Calculated properties

revTPSS predicts that fcc Au has a unit cell volume of 68.07 Å³, a number of atoms in the cell of 4 and a volume per atom of 17.02 Å³. rigid-ion Morse (force field) gives Ba₂SrTi₃O₉ (space group Pm, no. 6) (remark: doubtful) a unit cell volume of 188.6 Å³ and a number of formula units Z of 1. r²SCAN+U gives CuVF4 (space group Immm) a unit cell volume of 142.3 Å³ and a number of formula units Z of 2. Stillinger-Weber (force field) predicts that Cd₅ZnS₄TeSe (space group Pm, no. 6) has a unit cell volume (Z = 1) of 309.7 Å³. r2SCAN gives Ti₂NiZn₅ (space group I4/mmm, no. 139) a unit cell volume (Z = 2) of 221.8 Å³. r2SCAN gives Pb2(SO4)F2 (space group C2/c) a unit cell volume of 522.0 Å³ and a number of atoms in the cell of 36. PET-OMAD-S (machine-learned potential) gives β-SrCN2 (space group R-3m) a unit cell volume (hexagonal axes, 12 atoms) of 202.1 Å³. HSEsol+SOC gives MgZrIrRh (space group P-42m) a unit cell volume of 251.9 Å³ and a number of atoms in the cell of 16. r²SCAN+rVV10 predicts that ScInOCl₂ (space group Cmcm, no. 63) has a unit cell volume (20 atoms) of 456.0 Å³. r²SCAN+rVV10 predicts that Au2ZrBr6 (space group C2/m) has a unit cell volume of 539.1 Å³ and a number of atoms in the cell of 18. PET-OMAD-S (machine-learned potential) gives CuAl₇ (space group Pmmm, no. 47) a unit cell volume (8 atoms) of 123.4 Å³ and a volume per atom of 15.43 Å³. r2SCAN gives PdSeO₄ (space group C2/c, no. 15) a unit cell volume of 368.6 Å³ and a number of atoms in the cell of 24. r²SCAN+rVV10 predicts that K₂LaPaS₄ (space group P2/m, no. 10) has a unit cell volume of 219.0 Å³ and a number of atoms in the cell of 8. r²SCAN+rVV10 gives HfZrI₆ (space group Pmn2₁, no. 31) a unit cell volume of 608.6 Å³, a number of formula units Z of 2 and a volume per atom of 38.04 Å³. HSE03 gives Sc2O (space group P4/nmm) a unit cell volume (6 atoms) of 92.23 Å³. r2SCAN gives HfMnPd₂ (space group I4/mmm, no. 139) a unit cell volume (Z = 2) of 129.7 Å³ and a volume per atom of 16.21 Å³.